sodium tellurite in P2₁/c, holes in the valence band by HSE06 with spin–orbit coupling -> Seebeck coefficient α for a doping density of 1e+18/cm³ at 900 K 687 μV K⁻¹, Seebeck coefficient α for a doping density of 1e+19/cm³ at 900 K 489 μV K⁻¹, Seebeck coefficient α for a doping density of 1e+20/cm³ at 900 K 293 μV K⁻¹, Seebeck coefficient α for a doping density of 1e+21/cm³ at 900 K 114 μV K⁻¹
Ge1 I1 O6 Rb1 in P312, holes in the valence band by HSE06 with spin–orbit coupling (remark: The holes are so heavy that they may hop rather than move in bands, which the calculation assumes) -> Seebeck coefficient α for a doping density of 1e+18/cm³ at 900 K 914 μV K⁻¹, Seebeck coefficient α for a doping density of 1e+19/cm³ at 900 K 716 μV K⁻¹, Seebeck coefficient α for a doping density of 1e+20/cm³ at 900 K 518 μV K⁻¹, Seebeck coefficient α for a doping density of 1e+21/cm³ at 900 K 318 μV K⁻¹
YAsSe in Pnma, holes by r2SCAN with spin–orbit coupling (remark: The undoped crystal's own electrons and holes change the coefficient by 10 μV/K or more up to 10¹⁹ per cm³ at 300 K, up to 10²⁰ at 600 K and up to 10²⁰ at 900 K, and the second set's often at heavier doping and lower temperature too. Those values, of which some even have their sign reversed, hang on the gap, and on giving electrons and holes the same relaxation time. r2SCAN usually makes a gap too narrow) -> Seebeck coefficient α for a doping density of 1e+18/cm³ at 900 K -116 μV K⁻¹, Seebeck coefficient α for a doping density of 1e+19/cm³ at 900 K -102 μV K⁻¹, Seebeck coefficient α for a doping density of 1e+20/cm³ at 900 K 38 μV K⁻¹, Seebeck coefficient α for a doping density of 1e+21/cm³ at 900 K 105 μV K⁻¹
yttrium molybdate in Pba2, holes in the valence band by HSE06 (remark: The holes are so heavy that they may hop rather than move in bands, which the calculation assumes) -> Seebeck coefficient α for a doping density of 1e+18/cm³ at 900 K 882 μV K⁻¹, Seebeck coefficient α for a doping density of 1e+19/cm³ at 900 K 684 μV K⁻¹, Seebeck coefficient α for a doping density of 1e+20/cm³ at 900 K 486 μV K⁻¹, Seebeck coefficient α for a doping density of 1e+21/cm³ at 900 K 286 μV K⁻¹
YTOS in I4/mmm, conduction-band electrons by HSE06 with spin–orbit coupling -> Seebeck coefficient α for a doping density of 1e+18/cm³ at 900 K -667 μV K⁻¹, Seebeck coefficient α for a doping density of 1e+19/cm³ at 900 K -469 μV K⁻¹, Seebeck coefficient α for a doping density of 1e+20/cm³ at 900 K -271 μV K⁻¹, Seebeck coefficient α for a doping density of 1e+21/cm³ at 900 K -87 μV K⁻¹
niobium phosphide in I4₁md, holes in the valence band by HSE06 with spin–orbit coupling -> Seebeck coefficient α for a doping density of 1e+18/cm³ at 900 K -9 μV K⁻¹, Seebeck coefficient α for a doping density of 1e+19/cm³ at 900 K -6 μV K⁻¹, Seebeck coefficient α for a doping density of 1e+20/cm³ at 900 K 16 μV K⁻¹, Seebeck coefficient α for a doping density of 1e+21/cm³ at 900 K 69 μV K⁻¹
zinc metavanadate in Pbcn, holes in the valence band by HSE06 with spin–orbit coupling -> Seebeck coefficient α for a doping density of 1e+18/cm³ at 900 K 853 μV K⁻¹, Seebeck coefficient α for a doping density of 1e+19/cm³ at 900 K 655 μV K⁻¹, Seebeck coefficient α for a doping density of 1e+20/cm³ at 900 K 456 μV K⁻¹, Seebeck coefficient α for a doping density of 1e+21/cm³ at 900 K 259 μV K⁻¹
wurtzite-derived Zn₃WN₄, conduction-band electrons by r2SCAN with spin–orbit coupling -> Seebeck coefficient α for a doping density of 1e+18/cm³ at 900 K -813 μV K⁻¹, Seebeck coefficient α for a doping density of 1e+19/cm³ at 900 K -615 μV K⁻¹, Seebeck coefficient α for a doping density of 1e+20/cm³ at 900 K -417 μV K⁻¹, Seebeck coefficient α for a doping density of 1e+21/cm³ at 900 K -224 μV K⁻¹